First-principles data

Task: estimate the HSE06 hybrid DFT result for Sr<sub>18</sub>Dy<sub>7</sub>Ga<sub>5</sub>O<sub>36</sub> (P-3).
Answer: V/N 14.4 A^3/atom

Task: estimate the r2SCAN meta-GGA result for La<sub>2</sub>MgAl<sub>2</sub>S<sub>7</sub> (P-42<sub>1</sub>m).
Answer: D<sub>calc</sub> 3.27 g cm⁻³ and atomization energy per atom 4.96 eV atom⁻¹

Task: estimate the HSE06 hybrid DFT result for CsLiCd<sub>3</sub>S<sub>4</sub> (R3m).
Answer: calculated minimum direct energy gap 2.39 eV

Q: What does GGA-PBE give for WCu2Pt (P4/mmm) (on the lattice of WMo2Pt)?
A: The mean density of states in a window of roughly ±0.2 eV centred on E<sub>F</sub> is 1.450 states/eV per atom and the average Fermi velocity is 2.389 10⁵ m/s.

Q: What does PBEsol, for the best-conducting or the mean polarisation give for LiMg<sub>4</sub>Sn<sub>2</sub> (P4/mmm) (wavelength: 250, thickness: 10) (remark: above a zero of ε1 at 1.02 eV that is too damped to count)?
A: The lowest plasmon energy for the most conductive or the average polarisation is 11.59 eV.

Q: What does GGA-PBE give for Ba<sub>2</sub>BiI (R-3m)?
A: The magnetic moment is 0.00 Bohr magnetons per atom.

Task: estimate the PBE+D3(BJ) result for a sheet of 3R-MoSSe (R3m) (4 layers).
Answer: energy of cleavage 0.65 J m-2

Q: What does r2SCAN+U give for LaFeO<sub>3</sub> (P31c)?
A: The shear modulus of elasticity is 61.9 GPa and the E is 155 GPa.
In the lab, LaFeO3 (Pnma) shows a Young's modulus of 213 GPa (ceramic).

Task: estimate the GGA-PBE result for LiAgTe (P6<sub>3</sub>mc).
Answer: calculated E<sub>g</sub> 0.56 eV

Q: What does PET-MAD-S 1.6 (machine-learned potential) give for NbZn<sub>2</sub> (Fd-3m) (remark: without LO-TO splitting)?
A: The highest-frequency Γ mode without LO–TO splitting is 321 1/cm.

Q: What does r2SCAN+rVV10 give for ZrCu<sub>2</sub>P<sub>2</sub> (P-3m1)?
A: The E<sub>form</sub> is -0.78 eV atom⁻¹.

Task: estimate the RPBE result for the (0001) surface of HfCu4In (P-6m2).
Answer: ΔE<sub>ads</sub>(OH) at the RPBE level -0.46 eV, adsorption energy of atomic chlorine at the GGA-RPBE level -1.33 eV and RPBE adsorption energy of Cl relative to that of OH -0.87 eV